First-principles data

Q: What does r2SCAN+rVV10 give for germanium-antimony-tellurium glass (34 at.% Ge, 12 at.% Sb and 54 at.% Te) (remark: a learned potential made the glass)?
A: The vibrational entropy at 300 K is 5.68 k_B per atom and the energy of zero-point motion is 19.6 meV atom⁻¹.

Q: What does PBEsol+DMFT give for InTiSc2 (P4/mmm, tetragonal)?
A: The Sommerfeld coefficient γ is 13.888 mJ/(mol K²).

Task: estimate the DFT-r2SCAN result for Zr2S3 (P21/m, monoclinic).
Answer: E_above_hull 53 meV atom⁻¹, cohesion energy 5.86 eV per atom, DOS(EF) 0.19 per eV per atom, γ_bare 2.25 mJ/(mol K²) and density 4.35 g/cm^3
When Zr2S3 (phase not stated) is measured, the density is 4.29 g/cm³.

Task: estimate the PBEsol+DMFT result for CuW4 (I4/m, tetragonal).
Answer: Sommerfeld coefficient γ 9.430 mJ/(mol K²)

Task: estimate the r2SCAN+rVV10 result for NbTa2Se2S4 (P3m1, trigonal).
Answer: E_above_hull 22 meV atom⁻¹, cohesion energy 5.69 eV per atom, DOS(EF) 0.41 per eV per atom, γ_bare 8.73 mJ/(mol K²), density 6.46 g/cm^3 and SOC-corrected formation energy -1.117 eV per atom

Q: What does r2SCAN+U give for Np2Rb5Cl12 (P-1, triclinic)?
A: The E_above_hull is 66 meV atom⁻¹, the DOS(EF) is 0.45 per eV per atom, the γ_bare is 19.9 mJ/(mol K²), the density is 3.53 g/cm^3 and the D(EF) with spin-orbit interaction is 0.49 per eV per atom.

Task: estimate the DFT-r2SCAN result for V5B2S (I4/mcm, tetragonal).
Answer: E_above_hull 0.0 meV atom⁻¹, cohesion energy 5.68 eV per atom, DOS(EF) 0.50 per eV per atom, γ_bare 9.36 mJ/(mol K²) and density 6.04 g/cm^3

Task: estimate the DFT-r2SCAN result for ZnRh3Y4 (P4/mmm, tetragonal).
Answer: E_above_hull 33 meV atom⁻¹, cohesion energy 5.02 eV per atom, DOS(EF) 0.58 per eV per atom, γ_bare 11.04 mJ/(mol K²) and density 7.37 g/cm^3